Crystal & Symmetry & Theory & Result \\
\hline
ordered Zr$_{1.5}$Hf$_{1.5}$N$_4$ & Imm2 & PET-OMAD-S (machine-learned potential) & unit-cell volume (28 atoms) 367.6 Å³; volume per atom 13.13 Å³ \\
Heusler FeCo$_2$Ge & - & PBE & cell volume V 189.7 Å³; number of formula units Z 4 \\
AlB2N3 & P3m1 & rev-vdW-DF2 & cell volume V (Z = 2) 105.1 Å³ \\
Ti$_3$V$_5$O$_{16}$ & Cm & r2SCAN+U & cell volume V (Z = 2) 525.6 Å³ \\